Calculated properties

## cubic Rh1 Sn1 (P2_13, No. 198)
PBEsol results
unit cell volume: 135.5 Å³
number of formula units Z: 4

## tetragonal Ir1 O4 Os1 (I4_1md, No. 109)
r2SCAN results
unit cell volume: 254.9 Å³
number of atoms in the cell: 24

## orthorhombic C1 Cr1 N1 Ti3 (Amm2, No. 38)
MACE-MPA-0 (machine-learned potential) results
unit cell volume (Z = 2): 141.9 Å³

## Li4NbO4 (P2/c)
r2SCAN results
unit cell volume (36 atoms): 379.4 Å³